Compound; Space group; Case; Theory; Remark; Result
Sr3WO6 (tristrontium tungstate); No. 148; F(O), site 18f at 0.03 0.18 0.41; r2SCAN with HSE06 band edges; further charges may be stable; "ZPL for capture of a valence-band hole (initial charge state 0) 3.59 eV; Franck–Condon relaxation energy on hole trapping by the 0 charge state 1.07 eV; mean phonon energy Eph for capture of a hole by the 0 charge state 75 meV; lower-bound estimate of the Huang–Rhys parameter S for hole trapping in charge state 0 14.4; crossing-point barrier for nonradiative multiphonon hole capture by the center in charge state 0 1.48 eV; PL band maximum ħω_max for radiative capture of a VBM hole in charge state 0 2.52 eV"
MgBa4Si2N6; No. 70; Vac(Mg); r2SCAN with HSE06 band edges; -; "zero-phonon line energy E_ZPL for capture of an electron by the defect with charge -1 1.36 eV; lattice relaxation energy for electron capture by the -1 charge state 0.36 eV; average phonon energy for electron capture in charge state -1 57 meV; lower-bound Huang-Rhys factor for capture of an electron by the defect with charge -1 6.3; classical CC-diagram barrier to nonradiative electron trapping by a defect of charge -1 0.69 eV; vertical emission energy for radiative electron capture by the -1 state 1.00 eV"